r2SCAN+rVV10 predicts that CO2 [#167] has a volume of the unit cell (hexagonal axes) of 969.1 Å³, a number of atoms in the cell of 72 and a volume per atom of 13.46 Å³.
PET-OMAD-S (machine-learned potential) gives MgN2 (magnesium nitride) [#139] a volume of the unit cell (6 atoms) of 57.69 Å³.
HSE03 predicts that Te [P3121] has a volume of the unit cell of 107.3 Å³ and a number of atoms in the cell of 3.
r2SCAN+rVV10 predicts that TeSe3 [#152] has a volume of the unit cell (12 atoms) of 345.0 Å³.
HSE06 gives intermetallic ScAlGa [#63] a volume of the unit cell (Z = 4) of 219.7 Å³ and a volume per atom of 18.31 Å³.
revPBE gives intermetallic RuAl2 [#139] a volume of the unit cell (Z = 2) of 85.45 Å³ and a volume per atom of 14.24 Å³.
PBE gives Co2Ni2AsP3 [#25] a volume of the unit cell (8 atoms) of 101.9 Å³.
r2SCAN gives intermetallic Zr10In3Bi3 [#189] a volume of the unit cell of 373.4 Å³ and a number of formula units Z of 1.
PBEsol gives HgCd3O4 [Pmmm] a volume of the unit cell of 105.8 Å³ and a number of formula units Z of 1.
PBEsol gives MgCd2HgS4 (magnesium cadmium mercury sulfide) [#121] a volume of the unit cell of 388.4 Å³, a number of formula units Z of 2 and a volume per atom of 24.27 Å³.
PBEsol gives Zr3Cu4Si4 (zirconium copper silicide) [#71] a volume of the unit cell of 321.2 Å³ and a number of atoms in the cell of 22.
HSE06 gives Cu2HgSiSe3S [Cm] a volume of the unit cell of 350.9 Å³ and a number of formula units Z of 2.